Simulation summary

Zr6AuC4 (zirconium gold carbide) (space group Cmcm, orthorhombic) / r2SCAN meta-GGA / (ρλ)_max (worst transport axis) 57.4 ×10⁻¹⁶ Ω m²
TaNb6 intermetallic (space group I4/mmm, tetragonal) / r2SCAN meta-GGA / elastic stiffness constant C11 255 GPa / elastic stiffness constant C12 143 GPa / elastic stiffness constant C13 140 GPa / elastic stiffness constant C33 259 GPa / elastic stiffness constant C44 14.1 GPa / elastic stiffness constant C66 21.1 GPa
TiCoIrGa intermetallic (space group F-43m, cubic) / r2SCAN + spin-orbit coupling / MAE per unit volume 0.18 MJ/m³ / magnetic anisotropy energy (MAE) 0.060 meV per magnetic atom
ZrICl2 (space group Cmcm, orthorhombic) / HSE06 hybrid DFT / theoretical minimum direct band gap 1.03 eV
YNiZn intermetallic (space group P-62m, hexagonal) / r2SCAN meta-GGA / unscreened Drude plasma energy 3.84 eV / smallest eigenvalue of the unscreened plasma frequency tensor 3.20 eV / position of the lowest plasmon resonance 14.00 eV / plasmonic figure of merit −ε′/ε″ at 633 nm 0.28 / solar absorptance of an opaque sample 36 % / daylight transmission at 10 nm thickness 26 %
MgRhBi intermetallic (space group Ima2, orthorhombic) / r2SCAN+rVV10 / cell volume per atom 20.0 Å³ per atom
KAlP4O12 (space group C2/m, monoclinic), for T = 300 K / r2SCAN meta-GGA / median velocity of phonons carrying heat along the best-conducting direction 2.0 km/s
ordered In0.5Al0.5N (space group Pmc2_1, orthorhombic) / r2SCAN meta-GGA / G 85.4 GPa / Young modulus 220 GPa / lateral contraction ratio ν 0.29 / volumetric mass density 5.52 g/cc / bulk modulus of elasticity 172 GPa / Ranganathan–Ostoja-Starzewski anisotropy index 0.11
Ta3ReSb12O32 (space group P1) / HSE06 hybrid DFT / theoretical band gap 1.94 eV
TlVAsO6 (space group C2, monoclinic) / r2SCAN meta-GGA / dNN(As–O) 1.81 Å / dNN(V–O) 1.87 Å / dNN(Tl–O) 2.26 Å
NiCu5Ge2 (nickel copper germanide) (space group Pbam, orthorhombic) / r2SCAN meta-GGA / Ge quadrupolar coupling constant CQ (absolute value) 13.2 MHz / Ge NQR frequency ν_NQR (highest line) 2.18 MHz
LiMgAlP2 (lithium magnesium aluminum phosphide) (space group Pna2_1, orthorhombic) / r2SCAN meta-GGA / G 34 GPa / Young modulus 85 GPa